DFT results

At the vdW-DF level, RhPt (space group I41/amd) shows a cell volume of 124.3 Å³ and a number of atoms in the cell of 8. At the r2SCAN+D3(BJ) level, the barium yttrium copper selenide BaYCuSe3 (space group Cmcm, #63) shows a cell volume V (Z = 4) of 609.4 Å³. According to rev-vdW-DF2, the magnesium tin oxide MgSn5O6 (space group P4mm, #99) has a conventional cell volume (12 atoms) of 215.1 Å³. At the GGA-PBEsol level, intermetallic MoFe2Al (space group Fm-3m, #225) (remark: not the ground state) shows a conventional cell volume of 193.3 Å³ and a number of atoms in the cell of 16. At the GGA-PBEsol level, the yttrium phosphide YP (space group Fm-3m, #225) shows a volume of the conventional unit cell (Z = 4) of 175.9 Å³. At the GGA-PBE level, the lead germanide PbGe (space group F-43m, #216) shows a volume of the conventional unit cell of 267.6 Å³ and a number of formula units Z of 4. According to HSE03, the silver aluminum oxide AgAlO2 (space group P3m1, #156) has a volume of the conventional unit cell (4 atoms) of 42.82 Å³ and a volume per atom of 10.70 Å³. At the r²SCAN level, AlMgN4NbW (space group P3m1, #156) shows a conventional cell volume (Z = 1) of 81.84 Å³. According to GGA-PBEsol, the hafnium zirconium titanium nitride HfZrTi4N6 (space group C2/m, #12) has a unit cell volume of 241.9 Å³ and a number of formula units Z of 2. According to WC, CaHfGa (space group P4/nmm) has a unit cell volume of 147.3 Å³ and a number of formula units Z of 2. According to r²SCAN, intermetallic TiRuPtAl (space group P4mm, #99) has a cell volume (4 atoms) of 57.85 Å³. At the HSE level, Pb5S2Se3 (space group Immm, #71) shows a unit cell volume of 565.1 Å³ and a number of formula units Z of 2. At the r2SCAN+U level, GaVO4 (space group Cmcm) shows a unit cell volume of 275.0 Å³ and a number of formula units Z of 4. According to HISS, intermetallic ZrMoPt4 (space group Pmmm, #47) has a cell volume (6 atoms) of 94.37 Å³. At the r²SCAN level, the erbium osmium boride ErOsB4 (space group Pbam, #55) shows a cell volume V (Z = 4) of 241.0 Å³. At the PET-MAD-S 1.6 (machine-learned potential) level, Mg7S6Se2Sn (space group P3m1, #156) shows a cell volume V (16 atoms) of 396.0 Å³.